Simulation summary

Formula	Space group	Theory	Remark	Result
Ba2Hg	I4/mmm	r2SCAN meta-GGA	-	volume of the conventional unit cell (6 atoms) 274.3 Å³
La₂Al₄Sn₃Si	Amm2	HSE12s+SOC	-	volume of the unit cell 471.6 Å³; number of formula units Z 2; volume per atom 23.58 Å³
CoNi₅Cu₂	Pm	DFT (PBEsol)	-	volume of the conventional unit cell 84.67 Å³; number of atoms in the cell 8; volume per atom 10.58 Å³
BaBiO₂Cl	Cmcm	r2SCAN meta-GGA	-	unit cell volume (20 atoms) 441.6 Å³
CsRh₂As₂	I4/mmm	DFT (PBEsol)	-	cell volume V 230.9 Å³; number of atoms in the cell 10
Tl₇PtSe₈	Fm-3m	r2SCAN meta-GGA	-	cell volume V (64 atoms) 1695 Å³
CsSr₂As	R-3m	r2SCAN+rVV10	-	unit-cell volume (hexagonal axes) 659.4 Å³; number of atoms in the cell 12
SrPtSe₂	P2₁/c	r2SCAN meta-GGA	-	cell volume (64 atoms) 1665 Å³
Rb₂Cu(SO₄)₂·6H₂O	P2₁/c	r2SCAN+U+rVV10	-	unit-cell volume (Z = 2) 659.1 Å³
InAl₂As₂Bi	P3m1	PET-OMat-S (machine-learned potential)	-	volume of the unit cell 169.2 Å³; number of atoms in the cell 6
HfZr₂Pt₄Bi₄	I-42m	PET-OMAD-S (machine-learned potential)	-	volume of the unit cell 531.4 Å³; number of formula units Z 2
FeRh₄	I4/m	SOGGA	not the ground state	volume of the conventional unit cell (10 atoms) 130.2 Å³
K₄H₂SeSI₂	Pm	DFT (PBEsol)	-	volume of the conventional unit cell 312.4 Å³; number of atoms in the cell 10
SnTe₃	P4/mmm	r2SCAN meta-GGA	-	volume of the unit cell (Z = 1) 129.4 Å³
Ba₂O	P4/nmm	r2SCAN+rVV10	-	unit cell volume (Z = 2) 245.2 Å³
rutile-type IrO₂	-	optB88-vdW	-	volume of the conventional unit cell 65.21 Å³; number of atoms in the cell 6